First-principles data

Within DFT (r2SCAN), Li3CuAl2O4F2 (#166) is found to have a unit cell volume (hexagonal axes) of 309.2 Å³ and a number of formula units Z of 3.
FeNiO2 (C2/m) was studied in SevenNet-l3i5 (machine-learned potential) (remark: doubtful: it relaxed to a cell whose proportions differ from the given one's by over 8%), where its unit cell volume (Z = 2) equals 81.20 Å³ and its volume per atom equals 10.15 Å³.
PtCoZnGa (#216) was studied in HSE03 (remark: not the ground state), where its cell volume (Z = 4) equals 222.3 Å³ and its volume per atom equals 13.89 Å³.
PdIn3 (#63) was studied in revTPSS, where its unit cell volume (Z = 4) equals 334.1 Å³.
AgAu2PSe4 (#121) was studied in DFT (PBEsol), where its unit cell volume equals 384.8 Å³ and its number of formula units Z equals 2.
NbVMn (Imma) was studied in DFT (r2SCAN), where its unit cell volume (Z = 4) equals 173.9 Å³.
BaAu4Al (#12) was studied in DFT (r2SCAN), where its volume of the conventional unit cell equals 551.3 Å³ and its number of atoms in the cell equals 24.
Within DFT (PBEsol), InGaAl2O6 (#146) is found to have a unit cell volume (hexagonal axes) of 294.7 Å³ and a number of formula units Z of 3.
gamma-tellurium dioxide (#19) was studied in SevenNet-0+D3(BJ) (machine-learned potential), where its conventional cell volume equals 182.4 Å³, its number of atoms in the cell equals 12 and its volume per atom equals 15.20 Å³.
Within r2SCAN+U, BaMn4O8 (#87) is found to have a conventional cell volume (26 atoms) of 287.8 Å³.
Within sX-LDA, PbS2 (lead(IV) sulfide) (#58) is found to have a conventional cell volume of 162.2 Å³, a number of atoms in the cell of 6 and a volume per atom of 27.03 Å³.
PbGeO3 (lead metagermanate) (#148) was studied in DFT (r2SCAN), where its cell volume (hexagonal axes, Z = 18) equals 1837 Å³.
PbGe (F-43m) was studied in DFT (PBEsol), where its unit-cell volume (Z = 4) equals 255.6 Å³.
Within GFN1-xTB (tight binding), Sn2GeSi5 (#35) is found to have a unit-cell volume of 377.9 Å³ and a number of formula units Z of 2.
TaAl3 (tantalum trialuminide) (#123) was studied in DFT (LDA), where its volume of the unit cell equals 63.75 Å³ and its number of atoms in the cell equals 4.
NiSi2 (Fm-3m) was studied in DFT (r2SCAN), where its unit-cell volume equals 156.0 Å³ and its number of atoms in the cell equals 12.